Computed values

With vdW-DF3-opt2, we obtain for LiAuS in Cmcm a formation energy from the elements of -0.7 eV per atom.
With r2SCAN, we obtain for Mg₈RuSn₂ in Immm a shear modulus G of 24.8 GPa, a Young's modulus E of 63.6 GPa, a Poisson's ratio σ of 0.28, a crystal density of 3.79 g cm⁻³ and a bulk modulus of 48.3 GPa.
Calculations on Fr₂MoCl₆ in Fm3̄m with r2SCAN+U+rVV10 yield a Mo local moment of 1.45 μ_B.
With r2SCAN+rVV10, we obtain for La2AuAlSe5 in Cmc21 a number of electrons in occupied 5d states per La atom of 1.8, a number of electrons in occupied 4f states per La atom of 0.2, an occupied La 4f band centre relative to the VBM of -1.58 eV, a number of electrons in occupied 5d states per Au atom of 9.6, an occupied Au 5d band centre relative to the VBM of -3.67 eV and a number of electrons in occupied 3p states per Al atom of 1.7.